Computed values

HSE predicts that MnTiF6 in R-3 has a formation energy per atom of -3.4 eV atom⁻¹. r²SCAN gives CaAl12O19 in P6_3mc, #186 a spontaneous polarization Ps of 3.4 μC/cm², an upper limit of the energy barrier to polarisation reversal of 0.3 meV atom⁻¹, an upper limit on the depth of the polar energy well of 0.3 meV atom⁻¹, an intrinsic coercive field Ec (upper bound) of 2.5 MV/cm and an E_nonpolar − E_polar of 0.3 meV atom⁻¹.